DFT results

C$_{10}$H$_{8}$AgCuN$_{5}$O$_{8}$ [#2]; r2SCAN+rVV10; total spin moment per formula unit: 1.00 μB
Na$_{5}$NiS$_{4}$ [#11]; r2SCAN meta-GGA; total spin moment per formula unit: 0.00 μB
Hf$_{2}$W$_{3}$Mo$_{2}$Zn [#123]; r2SCAN meta-GGA; total spin moment per formula unit: 0.00 μB
Rb$_{2}$HgP [#194]; r2SCAN+rVV10; total spin moment per formula unit: 0.00 μB
LaLu$_{5}$Ru$_{2}$Rh$_{2}$ [#123]; r2SCAN meta-GGA; total spin moment per formula unit: 0.00 μB
actinium bromide [#148]; r2SCAN+D4; total spin moment per formula unit: 0.00 μB
USi3O9 [P-6c2]; r2SCAN+rVV10; total spin moment per formula unit: 0.00 μB
ZrTiVO6 [C2]; r2SCAN+U; total spin moment per formula unit: 1.00 μB
MoGe$_{2}$O$_{6}$ [#15]; DFT (PBEsol); total spin moment per formula unit: 2.00 μB
SrLa$_{2}$Cu$_{2}$O$_{6}$ [#139]; r2SCAN meta-GGA; total spin moment per formula unit: 0.00 μB
Sr2TiMoO6 [Pmmm]; r2SCAN+U; total spin moment per formula unit: 0.00 μB
LaY$_{2}$Mg$_{2}$ [#63]; r2SCAN meta-GGA (remark: the magnetic order is undecided); total spin moment per formula unit: 0.6 μB
normal spinel magnesium aluminate; HSE06 hybrid DFT; total spin moment per formula unit: 0.00 μB
Fe$_{2}$VF$_{6}$ [#12]; r2SCAN+U; total spin moment per formula unit: 5.00 μB
ThNb$_{2}$C$_{2}$ [#15]; r2SCAN meta-GGA; total spin moment per formula unit: 0.00 μB
W$_{3}$O$_{6}$(BO$_{3}$)$_{2}$ [#8]; r2SCAN meta-GGA; total spin moment per formula unit: 0.00 μB
Ta$_{2}$CrSi$_{2}$C$_{5}$ [#156]; DFT (PBEsol) (remark: doubtful); total spin moment per formula unit: 0.22 μB
FeCoCd [#194]; DFT (PBEsol) (remark: another spin order may be lower); total spin moment per formula unit: 3.79 μB
SrMgCo2F8 [P2/m]; r2SCAN+U; total spin moment per formula unit: 0.00 μB
Co$_{3}$Ge [#139]; WC (remark: another spin order may be lower); total spin moment per formula unit: 2.95 μB
strontium pyroborate [#14]; r2SCANh; total spin moment per formula unit: 0.00 μB
Cu$_{11}$O$_{6}$ [#12]; r2SCAN meta-GGA (remark: the magnetic order is undecided); total spin moment per formula unit: 0.58 μB
ZrMnIn$_{3}$ [#10]; HSE06 hybrid DFT (remark: not the ground state); total spin moment per formula unit: 4.13 μB
K$_{2}$TaSbO$_{6}$ [#123]; r2SCAN meta-GGA; total spin moment per formula unit: 0.00 μB